According to DFT-r2SCAN, Ti6Co2AuC6 (Cmme, no. 67) (remark: the magnetic order is undecided) has an energetic preference for ferromagnetism over the lowest-lying alternative ordering of -3 meV per magnetic atom.
At the r²SCAN+U level, BiMnGeO5 (Pbam, no. 55) shows an energetic preference for ferromagnetism over the lowest-lying alternative ordering of -49 meV per magnetic atom.